Simulation summary

Calculations on NaLi2AcBi2 [P-3m1, #164] with DFT-PBEsol yield a volume of the unit cell of 159.1 Å³ and a number of formula units Z of 1.

With PET-OMat-S (machine-learned potential), we obtain for Hf4Fe4Co2Rh2AlIn3 [Fmm2, #42] a volume of the unit cell of 973.3 Å³ and a number of formula units Z of 4.

With DFT-PBEsol, we obtain for WMoO6 [Pmm2, #25] a unit cell volume of 111.5 Å³ and a number of atoms in the cell of 8.

Calculations on MgZnIn4O8 [F-43m] with PET-OMAD-S (machine-learned potential) yield a unit cell volume of 715.3 Å³ and a number of atoms in the cell of 56.

With DFT-PBE, we obtain for HfZr2TiO8 [P-42m] a unit-cell volume of 131.7 Å³ and a number of formula units Z of 1.

Calculations on YAgSe2 [C2/m, #12] with DFT-PBEsol yield a cell volume of 395.9 Å³ and a number of atoms in the cell of 16.

Calculations on GeSbBr8 [P42/nnm, #134] with r2SCAN+rVV10 yield a unit cell volume (20 atoms) of 733.0 Å³.

Calculations on hafnium germanate (HfGeO4) [I41/a, #88] with LAK yield a unit cell volume (24 atoms) of 253.4 Å³ and a volume per atom of 10.56 Å³.